formula, space group, case, method, result, measured
BiCmO2Cl2, "P4mm, tetragonal", -, DFT (r2SCAN), volume 18.4 Å³/atom, -
Ti2PTe, R3m, -, DFT (r2SCAN), nearest neighbours (Ti–P) 2.44 Å; nearest neighbours (Ti–Te) 2.85 Å, -
Sn3Si4Ge7, R3m, R3m order with 29% unlike pairs, BLYP, calculated band gap 0.00 eV, -
SrCaAgBi, "F-43m, cubic", -, r2SCAN+rVV10, rms displacement along one axis at 0 K (Sr) 0.047 Å; rms displacement along one axis at 0 K (Ca) 0.059 Å; rms displacement along one axis at 0 K (Ag) 0.057 Å; rms displacement along one axis at 0 K (Bi) 0.038 Å, -
Y2GeO5, C2/c, -, hybrid DFT (HSE06), electronic permittivity 3.29; refractive index 1.81; birefringence 0.022; reflectance below the gap 0.084; electronic polarisability 11.7 Å³ per formula unit, Y2GeO5 (phase not stated): refractive index = 1.848
Ca(N3)2, "Fddd, orthorhombic", self-localized hole, DFT (r2SCAN), trapping energy 0.67 eV; level above valence band 1.60 eV; distortion energy 0.93 eV; hopping barrier 0.05 eV, -
Cs6PbS4, "P63mc, hexagonal", -, r2SCAN+rVV10, highest phonon frequency 242 cm-1; highest longitudinal phonon frequency at gamma 242 cm-1; mean phonon frequency 89 cm-1; Debye temperature of the mean phonon frequency 170 K; widest phonon gap 27 cm-1; zero point energy 16.5 meV/atom, -
LiUSb2S6, "P21/c, monoclinic", -, r2SCAN+rVV10, mean Bader charge (Li) 0.90 e; mean Bader charge (U) 2.17 e; mean Bader charge (Sb) 1.32 e; mean Bader charge (S) -0.95 e, -